Computed values

Formula; Symmetry; Functional; Result
Li2TiTeO6; Pmm2; CHGNet 0.3.0 (machine-learned potential); "volume of the conventional unit cell 120.0 Å³; number of atoms in the cell 10; volume per atom 12.00 Å³"
AsNbO4; P-1; r2SCAN; volume of the conventional unit cell (Z = 4) 331.0 Å³
Sr-Ca-Cu compound Sr2CaCu; P4mm; SevenNet-0 (machine-learned potential); "volume of the conventional unit cell 145.3 Å³; number of atoms in the cell 4; volume per atom 36.32 Å³"
YPd3N2I2; Cc; PBE; "volume of the conventional unit cell 742.8 Å³; number of formula units Z 4"
potassium niobium arsenide K2NbAs2; Ibam; r2SCAN; "volume of the conventional unit cell 643.0 Å³; number of formula units Z 4"
LiCoRuO4; P4122; r2SCAN+U; volume of the conventional unit cell (Z = 4) 293.2 Å³
Hg4ZnS2Se3; Imm2; r2SCAN; "volume of the conventional unit cell 531.0 Å³; number of formula units Z 2"
cesium yttrium zirconium sulfide Cs3Y3ZrS8; R-3m; r2SCAN+rVV10; "volume of the conventional unit cell (hexagonal axes, Z = 3) 1328 Å³; volume per atom 29.52 Å³"
α-BiB3O6; C2; PBE; "volume of the conventional unit cell 248.3 Å³; number of formula units Z 2"
Ru2WO6; C2/m; r2SCAN; "volume of the conventional unit cell (18 atoms) 187.4 Å³; volume per atom 10.41 Å³"
CaPbH4; P-6m2; LDA; "volume of the conventional unit cell 65.31 Å³; number of formula units Z 1"
ordered Hf0.5Ti0.5O2; P21; PET-OMAD-S (machine-learned potential); volume of the conventional unit cell (12 atoms) 125.2 Å³
rhodium tantalum molybdenum oxide RhTaMoO7; C2; r2SCAN+rVV10; "volume of the conventional unit cell 900.8 Å³; number of atoms in the cell 80"
Rh-Al compound RhAl3; P-6m2; PBEsol; volume of the conventional unit cell (Z = 1) 60.59 Å³
HfMoO5; I4mm; CHGNet 0.3.0 (machine-learned potential); volume of the conventional unit cell (14 atoms) 271.8 Å³
calcium copper phosphide CaCuP; P63/mmc; HSE06; "volume of the conventional unit cell 224.3 Å³; number of atoms in the cell 12"
ordered MgS0.2Te0.8; I-4; SG4; "volume of the conventional unit cell (20 atoms) 613.5 Å³; volume per atom 30.68 Å³"
cobalt bismuth telluride CoBiTe; Pmn21; mBEEF; volume of the conventional unit cell (Z = 2) 129.3 Å³
Sr-Pd-Pt compound SrPd3Pt2; Cmmm; PBEsol; "volume of the conventional unit cell 217.7 Å³; number of formula units Z 2; volume per atom 18.14 Å³"
Ba3BN3; P4/mmm; r2SCAN; "volume of the conventional unit cell (Z = 1) 147.8 Å³; volume per atom 21.11 Å³"
TiNi2Si; Fm-3m; optB88-vdW; "volume of the conventional unit cell 194.5 Å³; number of atoms in the cell 16"
TlSr2NdCu2O7; Pmm2; r2SCAN; "volume of the conventional unit cell 178.4 Å³; number of atoms in the cell 13"
Hf2Be17; R-3m; r2SCAN; "volume of the conventional unit cell (hexagonal axes) 526.1 Å³; number of formula units Z 3; volume per atom 9.230 Å³"
HfTeH2; R-3m; rVV10; "volume of the conventional unit cell (hexagonal axes, Z = 6) 360.7 Å³; volume per atom 15.03 Å³"